Simulation summary

- InCdGaF6 (space group P312): PET-MAD-S 1.6 (machine-learned potential) unit cell volume (Z = 1) 154.6 Å³, volume per atom 17.18 Å³
- rhombohedral calcium nitride Ca2N (space group R-3m, #166): LDA volume of the conventional unit cell (hexagonal axes) 200.6 Å³, number of atoms in the cell 9
- rhombohedral indium gallium aluminum phosphide InGa5AlP7 (space group R3m, #160): r²SCAN+SOC unit-cell volume (hexagonal axes) 883.7 Å³, number of formula units Z 3
- YMn2SnSi (space group I4mm): PET-OMat-S (machine-learned potential) unit cell volume (10 atoms) 180.8 Å³, volume per atom 18.08 Å³
- monoclinic cesium actinium bromide Cs2AcBr5 (space group C2/c, #15): r²SCAN+rVV10 volume of the unit cell 1332 Å³, number of formula units Z 4
- trigonal niobium tantalum carbide NbTa2C3 (space group P-3m1, #164): r²SCAN conventional cell volume 66.94 Å³, number of atoms in the cell 6, volume per atom 11.16 Å³
- NbZr2Zn3 (space group P4/mmm): r²SCAN volume of the unit cell 105.2 Å³, number of atoms in the cell 6, volume per atom 17.54 Å³
- monoclinic indium gallium aluminum arsenide In3GaAlAs5 (space group Cm, #8): r²SCAN conventional cell volume 521.2 Å³, number of formula units Z 2
- rhombohedral indium gallium aluminum phosphide InGa3Al3P7 (space group R3m, #160): r²SCAN conventional cell volume (hexagonal axes, Z = 3) 887.9 Å³, volume per atom 21.14 Å³
- tetragonal copper tin sulfide Cu4SnS5 (space group I-4, #82): GGA-PBEsol unit cell volume (20 atoms) 366.8 Å³, volume per atom 18.34 Å³
- trigonal Pd3GaAl5 intermetallic (space group P3m1, #156): r²SCAN unit cell volume 154.2 Å³, number of atoms in the cell 9, volume per atom 17.13 Å³
- orthorhombic MnNiAl2 intermetallic (space group Cmmm, #65): r²SCAN (remark: doubtful) unit cell volume 101.6 Å³, number of formula units Z 2, volume per atom 12.69 Å³
- orthorhombic La3Pd4Zn7 intermetallic (space group Immm, #71): r²SCAN unit cell volume (Z = 2) 535.6 Å³, volume per atom 19.13 Å³
- orthorhombic Ga3Al3Sb4As2 (space group Pmm2, #25): PET-OMat-S (machine-learned potential) unit cell volume (Z = 1) 335.0 Å³, volume per atom 27.91 Å³
- monoclinic tantalum oxide Ta2O5 (space group C2, #5): r²SCAN cell volume (Z = 2) 157.2 Å³
- orthorhombic strontium lead titanium oxide SrPbTi2O6 (space group Pmm2, #25): PBE+U cell volume 125.9 Å³, number of atoms in the cell 10
- cubic Cr2MoCo intermetallic (space group Fm-3m, #225): MACE-MPA-0 (machine-learned potential) unit cell volume 202.8 Å³, number of formula units Z 4, volume per atom 12.67 Å³
- tetragonal bismuth oxide Bi2O3 (space group P-42_1c, #114): HSEsol conventional cell volume 332.8 Å³, number of formula units Z 4
- Heusler Pd2TiAl (space group Fm-3m): r²SCAN volume of the conventional unit cell (16 atoms) 239.5 Å³
- tetragonal magnesium mercury oxide Mg4HgO5 (space group I4/m, #87): SevenNet-0 (machine-learned potential) unit-cell volume (20 atoms) 217.3 Å³
- tetragonal MnPCl8 (space group I-4, #82): GGA-PBE unit cell volume 1347 Å³, number of formula units Z 2
- LuHfPd2 (space group Pm): GGA-PBEsol volume of the unit cell 76.04 Å³, number of atoms in the cell 4
- Ba2LuNbO6 (space group Fm-3m): HSE conventional cell volume (40 atoms) 588.0 Å³
- Cd3Dy (space group I4/mmm): SevenNet-l3i5 (machine-learned potential) (remark: doubtful) unit cell volume 186.3 Å³, number of atoms in the cell 8, volume per atom 23.29 Å³
- orthorhombic zinc nickel titanium oxide ZnNiTiO4 (space group Imma, #74): r²SCAN+U unit cell volume (Z = 4) 297.1 Å³
- hexagonal tungsten ruthenium nitride WRu2N3 (space group P-6m2, #187): PET-OMat-S (machine-learned potential) cell volume 63.37 Å³, number of atoms in the cell 6
- hexagonal plutonium chloride PuCl3 (space group P6_3/mmc, #194): r²SCAN conventional cell volume 186.5 Å³, number of atoms in the cell 8
- monoclinic MgCd2SeSTe (space group Cm, #8): PET-OMAD-S (machine-learned potential) unit cell volume (12 atoms) 338.6 Å³
- monoclinic Na2GeSe3 (space group P2_1/c, #14): r²SCAN+rVV10 conventional cell volume (Z = 4) 621.1 Å³, volume per atom 25.88 Å³
- tetragonal lanthanum iron silicide LaFe2Si2 (space group I4/mmm, #139): GGA-PBEsol volume of the unit cell (Z = 2) 157.2 Å³, volume per atom 15.72 Å³
- triclinic C12H11ClN4O2 (space group P-1, #2): r²SCAN+rVV10 unit cell volume (60 atoms) 595.8 Å³
- trigonal InAlAsSb (space group P3m1, #156): HSE unit-cell volume 115.2 Å³, number of atoms in the cell 4, volume per atom 28.79 Å³